Simulation summary

Formula; Space group; Functional; Result
La2Pd7In12 intermetallic; P-6; r2SCAN meta-GGA; "energy above the convex hull 38 meV per atom; cohesive energy (E_coh) 3.72 eV per atom; DOS at EF 0.30 per eV per atom; unenhanced Sommerfeld coefficient γ 14.7 mJ/(mol K²); calculated density 8.89 g/cm³"
tantalum sulfide (Ta3S2); Aem2; r2SCAN meta-GGA; "energy above the convex hull 0.0 meV per atom; cohesive energy (E_coh) 6.84 eV per atom; DOS at EF 0.07 per eV per atom; unenhanced Sommerfeld coefficient γ 0.85 mJ/(mol K²); calculated density 11 g/cm³; DFT+SOC formation energy -0.881 eV per atom"
MoFe2Pt8 intermetallic; C2/m; r2SCAN meta-GGA; "energy above the convex hull 51 meV per atom; cohesive energy (E_coh) 5.76 eV per atom; DOS at EF 0.62 per eV per atom; unenhanced Sommerfeld coefficient γ 16.2 mJ/(mol K²); calculated density 17.97 g/cm³; DFT+SOC formation energy -0.255 eV per atom"
Sr2CaPd3Pt6; R-3m; r2SCAN meta-GGA; "energy above the convex hull 43 meV per atom; cohesive energy (E_coh) 5.07 eV per atom; DOS at EF 0.66 per eV per atom; unenhanced Sommerfeld coefficient γ 18.7 mJ/(mol K²); calculated density 12.44 g/cm³; DFT+SOC formation energy -0.708 eV per atom"